Simulation summary

1. Ti4CN3 (R-3m): r2SCAN meta-GGA unit cell volume (hexagonal axes, Z = 3) 231.4 Å³
2. Co2PtNi2 (R3m): MACE-MPA-0 (machine-learned potential) unit cell volume (hexagonal axes) 183.6 Å³, number of atoms in the cell 15, volume per atom 12.24 Å³
3. TiN: RPBE unit cell volume (Z = 4) 78.38 Å³
4. GaAlSb2 (R3m): PET-OMAD-S (machine-learned potential) unit cell volume (hexagonal axes) 346.0 Å³, number of formula units Z 3
5. Cs2Tl2Br3Cl3 (Fmm2): MACE-MPA-0 (machine-learned potential) unit cell volume (40 atoms) 1578 Å³
6. TaPt5 (P-62m): EAM (force field) unit cell volume (6 atoms) 94.20 Å³
7. ScIr3B2 (P6/mmm): r2SCAN meta-GGA unit cell volume 77.10 Å³, number of atoms in the cell 6
8. GeTe (Ibam): rev-vdW-DF2 unit cell volume 572.6 Å³, number of formula units Z 8, volume per atom 35.79 Å³
9. CdSe (Cmc2_1): DFT-LDA unit cell volume 215.4 Å³, number of atoms in the cell 8, volume per atom 26.93 Å³
10. Cd3HgS2Se2 (R3m): HSE06 hybrid DFT unit cell volume (hexagonal axes) 655.6 Å³, number of formula units Z 3
11. ScRhPdAl (F-43m): r2SCAN meta-GGA unit cell volume 245.9 Å³, number of atoms in the cell 16
12. BaRh2 (Fd-3m): PET-OMat-S (machine-learned potential) unit cell volume (24 atoms) 503.2 Å³
13. SrCaNI (P-3m1): TM unit cell volume (Z = 2) 196.4 Å³
14. AuCoS2 (R-3m): r2SCAN meta-GGA unit cell volume (hexagonal axes) 202.2 Å³, number of atoms in the cell 12, volume per atom 16.85 Å³
15. Ge2BiSb3Te8 (Pm): DFT (PBEsol) unit cell volume (14 atoms) 410.0 Å³
16. SiNF (P-3m1): vdW-DF-cx unit cell volume (12 atoms) 144.1 Å³
17. Cu2BS3 (Cmc2_1): r2SCAN meta-GGA unit cell volume (Z = 4) 365.3 Å³, volume per atom 15.22 Å³
18. 2H-WS2 (P6_3/mmc): rVV10 unit cell volume (Z = 2) 111.6 Å³
19. Y2NiBC2 (P4/nmm): r2SCAN meta-GGA unit cell volume 163.0 Å³, number of formula units Z 2
20. Cs2Hg3Sn2S8 (P-1): MACE-MPA-0 (machine-learned potential) unit cell volume (15 atoms) 503.3 Å³, volume per atom 33.55 Å³
21. Sr4MgAg (P4/mmm): DFT-LDA unit cell volume (Z = 1) 210.6 Å³
22. BaAgBi (P63/mmc): r2SCAN meta-GGA unit cell volume (Z = 2) 201.0 Å³
23. H3AsO3 (P-3): r²SCAN+rVV10 unit cell volume 183.0 Å³, number of atoms in the cell 14
24. LaTiO2S (P4/mmm): PW91+U unit cell volume (5 atoms) 78.29 Å³